DFT results

crystal, symmetry, method, remark, result
Sr2U(SeH)Se4, Cmc21, r²SCAN+rVV10, -, unit cell volume 935.6 Å³; number of atoms in the cell 36
CsKAgBiI5Br, Imm2, PET-OMAD-S (machine-learned potential), -, unit cell volume (Z = 2) 823.5 Å³; volume per atom 41.17 Å³
NaInO2, #194, vdW-DF-cx, -, unit cell volume (Z = 2) 103.6 Å³
Pb3Ge2Te5, #166, DFT (PBEsol), -, "unit cell volume (hexagonal axes, 30 atoms) 905.5 Å³"
InNbO4, F-43m, SevenNet-0 (machine-learned potential), -, unit cell volume 735.3 Å³; number of atoms in the cell 24
K3AgSn3Se8, #125, r²SCAN+rVV10, -, unit cell volume 875.7 Å³; number of atoms in the cell 30
rock-salt GaAs, Fm-3m, GFN1-xTB (tight binding), -, unit cell volume (Z = 4) 156.7 Å³
Au2GeSe3, #36, PET-MAD-S 1.6 (machine-learned potential), doubtful: it relaxed to a cell whose proportions differ from the given one's by over 8%, unit cell volume 653.9 Å³; number of formula units Z 4